{"formula": "In4Cu3AgTe8", "sg": "P1, #1", "case": "n-type conduction", "xc": "HSE06 + SOC", "Seebeck coefficient α for a doping density of 1e+18/cm³ at 900 K [uV/K]": -346, "Seebeck coefficient α for a doping density of 1e+19/cm³ at 900 K [uV/K]": -189, "Seebeck coefficient α for a doping density of 1e+20/cm³ at 900 K [uV/K]": -128}
{"formula": "Li2AuIn", "sg": "F-43m", "case": "holes", "xc": "HSE06 + SOC", "Seebeck coefficient α for a doping density of 1e+18/cm³ at 900 K [uV/K]": -1, "Seebeck coefficient α for a doping density of 1e+19/cm³ at 900 K [uV/K]": -1, "Seebeck coefficient α for a doping density of 1e+20/cm³ at 900 K [uV/K]": -1, "Seebeck coefficient α for a doping density of 1e+21/cm³ at 900 K [uV/K]": -1}